r²SCAN+rVV10 predicts that Mg3BiSb in P3m1 has an elastic constant (C11) of 77.5 GPa, an elastic constant (C12) of 38.8 GPa, an elastic constant (C13) of 21.7 GPa, an elastic constant (C33) of 84.1 GPa, an elastic constant (C44) of 16.6 GPa and an elastic constant (C14) of -6.3 GPa. r²SCAN predicts that CuBeGaSe3 in Cm has an elastic constant (C44) of 45.1 GPa, an elastic constant (C55) of 41.3 GPa, an elastic constant (C66) of 29.5 GPa, an elastic constant (C15) of -1.9 GPa, an elastic constant (C25) of -10.5 GPa and an elastic constant (C35) of 15.6 GPa. r²SCAN+U gives MnInTeO6 in Pc an elastic constant (C44) of 82.7 GPa, an elastic constant (C55) of 82.6 GPa, an elastic constant (C66) of 123 GPa, an elastic constant (C15) of 3.6 GPa, an elastic constant (C25) of 2.9 GPa and an elastic constant (C35) of -13.3 GPa. r²SCAN+rVV10 predicts that MnC12N4H8Se2Cl2 in P-1 has an elastic constant (C45) of 0.9 GPa, an elastic constant (C46) of -1.2 GPa and an elastic constant (C56) of -0.3 GPa.